Computed values

Task: estimate the r²SCAN+rVV10 result for PrPt₂ (100)/CdCN₂ (01-12).
Answer: shortest distance across 2.38 Å and interface dipole -1.33 eV

Q: What does r²SCAN+rVV10 give for FeCo (110)/Li₂O (111)?
A: The shortest distance across is 2.59 Å and the interface dipole is 2.05 eV.

Q: What does r²SCAN+rVV10 give for Cmcm BaPd(111) on C2/m Ga4GeO8(001)?
A: The shortest distance across is 2.55 Å and the interface dipole is -3.12 eV.

Q: What does r²SCAN+rVV10 give for ZrPtGe (001)/YPO₄ (100)?
A: The shortest distance across is 2.20 Å and the interface dipole is -0.0968 eV.

Q: What does r²SCAN+rVV10 give for Bi₂SiO₅ (110)/Cu₃NbS₄ (110)?
A: The shortest distance across is 1.91 Å.

Q: What does r²SCAN+rVV10 give for Al (111)/cubic C (110), lattice match 3?
A: The shortest distance across is 1.95 Å.

Task: estimate the r²SCAN+rVV10 result for Co₂FeAl (110)/La₂Hf₂O₇ (110).
Answer: shortest distance across 1.91 Å and interface dipole 1.53 eV

Task: estimate the r²SCAN+rVV10 result for YP (100)/CuInTe₂ (001).
Answer: shortest distance across 2.49 Å and interface dipole -1.53 eV

Q: What does r²SCAN+rVV10 give for Sb₂Te (0001)/AuSn (0001)?
A: The shortest distance across is 2.86 Å and the contact potential is -0.34 eV.

Q: What does r²SCAN+rVV10 give for Pd (110)/CuCl (110)?
A: The shortest distance across is 2.39 Å and the interface dipole is 0.0393 eV.

Q: What does r²SCAN+rVV10 give for Ho (10-10)/In₂S₃ (001)?
A: The shortest distance across is 2.57 Å and the interface dipole is -1.52 eV.

Q: What does r²SCAN+rVV10 give for SiO₂ (001) (P4₁2₁2)/MgGeP₂ (100)?
A: The shortest distance across is 1.61 Å and the interface dipole is 2.54 eV.

Task: estimate the r²SCAN+rVV10 result for YMg (100)/BaTe₃ (001).
Answer: shortest distance across 2.97 Å and interface dipole -2.02 eV

Q: What does r²SCAN+rVV10 give for Pm-3m BaSnO3(100) on Fd-3m Ge(100)?
A: The shortest distance across is 1.98 Å and the interface dipole is -0.932 eV.

Q: What does r²SCAN+rVV10 give for TiAl (001)/In₂O₃ (110)?
A: The shortest distance across is 1.87 Å and the interface dipole is 0.535 eV.

Task: estimate the r²SCAN+rVV10 result for MgPd (100)/Sr₄As₂O (001).
Answer: shortest distance across 2.62 Å and interface dipole 2.27 eV